DFT results

formula, space group, theory, result
trigonal CsMgUBr₆, "P3̄1c, #163", r²SCAN+U, conventional cell volume 747.5 Å³; number of atoms in the cell 18
cubic HgTe, "F4̄3m, #216", PET-OMAD-S (machine-learned potential), cell volume (8 atoms) 277.3 Å³
monoclinic Ge₃Se₂S, "C2/m, #12", r2SCAN, volume of the conventional unit cell 513.4 Å³; number of atoms in the cell 24; volume per atom 21.39 Å³
trigonal Cr₂N, "P3̄1m, #162", r²SCAN+rVV10, volume of the conventional unit cell (9 atoms) 91.44 Å³; volume per atom 10.16 Å³
tetragonal InV₂O₄, "I4₁/amd, #141", r²SCAN+U, volume of the unit cell (Z = 4) 328.4 Å³
monoclinic KCrP₂S₇, "C2, #5", r2SCAN, cell volume V 528.9 Å³; number of formula units Z 2
Li2Al2Se3Te, C2, r2SCAN, unit cell volume 397.1 Å³; number of atoms in the cell 16; volume per atom 24.82 Å³
tetragonal Li₂Pd₃Zn, "P4/mmm, #123", AM05, unit cell volume 78.70 Å³; number of atoms in the cell 6; volume per atom 13.12 Å³